Simulation summary

1. Cu2 In1 Na1 Se4 Ti1 (space group P-42m, no. 111): vdW-DF-cx me* 0.70 m_0
2. antiperovskite Mg3BiN, electron transport: r2SCAN + spin-orbit coupling (remark: The undoped crystal's own electrons and holes change the coefficient by 10 μV/K or more up to 10¹⁸ per cm³ at 900 K, and the second set's often at heavier doping and lower temperature too. Those values hang on the gap, and on giving electrons and holes the same relaxation time. r2SCAN usually makes a gap too narrow. HSE06 gives these bands a gap of 0.80 eV) maximum power factor per unit relaxation time (PF/τ) at 300 K 7.6 ×10¹⁰ W/(m K² s), maximum power factor per unit relaxation time (PF/τ) at 600 K 28 ×10¹⁰ W/(m K² s), maximum power factor per unit relaxation time (PF/τ) at 900 K 59 ×10¹⁰ W/(m K² s)
3. alpha-GaF3: DFT-r2SCAN net magnetic moment μ 0.00 μB per atom
4. alpha-Ge3N4: r2SCAN+rVV10 minimum energy separation to the next conduction band for states near the CBM 1.54 eV, electron effective mass in the lightest direction 0.26 m_0, m*e along the heaviest axis 0.27 m_0, energy separation between the CBM and the opposite-spin conduction band edge 0.00 eV, CB to CB+1 separation ΔE at the CBM k-point 1.65 eV, closest approach in energy of the top valence band to the next lower band around the VBM 0.37 eV
5. Ba2 Ca1 Mg3 (space group P4/mmm, no. 123): DFT-r2SCAN CIE L* 79, CIELAB a* -2, colour coordinate b* -2, C* value in CIELAB color space 3
6. Ba3 Cd1 O9 Re2 (space group P-3m1, no. 164): DFT-r2SCAN size of the spin moment per rhenium atom with spin-orbit interaction included 0.66 Bohr magnetons
7. Ba1 Pt2 Sb2 (space group C2/m, no. 12): r2SCAN+rVV10 minimum Pt–Sb interatomic distance 2.65 Å, minimum Ba–Pt interatomic distance 3.35 Å
8. As2 K1 P1 Zn4 (space group R-3m, no. 166): DFT-HSE06 calculated Eg^dir 0.54 eV